Computed values

Calculations on LaYFe10 (space group Pmmm) with r2SCAN + spin-orbit coupling yield a spin magnetisation of 1.55 T.
With r2SCAN + spin-orbit coupling, we obtain for NiRh4Pt3 (space group I4/mmm) a spin magnetisation of 0.42 T.
With r2SCAN + spin-orbit coupling, we obtain for vanadium(IV) fluoride (VF4) (space group Cmmm) a spin magnetisation of 0.19 T.
With r2SCAN + spin-orbit coupling, we obtain for YCo2SiP (space group I4mm) a spin magnetisation of 0.21 T.
With r2SCAN + spin-orbit coupling, we obtain for Fe3Ni (space group I4/mmm) a spin magnetisation of 2.27 T.
With r2SCAN + spin-orbit coupling, we obtain for CaGd4ON4 (space group I4/m) a spin magnetisation of 2.15 T.
With r2SCAN + spin-orbit coupling, we obtain for Ba2MnCrO6 (space group C2/m) a spin magnetisation of 0.08 T.
With r2SCAN + spin-orbit coupling, we obtain for YFe4Si2 (space group Pnnm) a spin magnetisation of 1.07 T.
Calculations on chromium sesquiselenide (Cr2Se3) (space group R-3c) with r2SCAN + spin-orbit coupling yield a spin magnetisation of 0.70 T.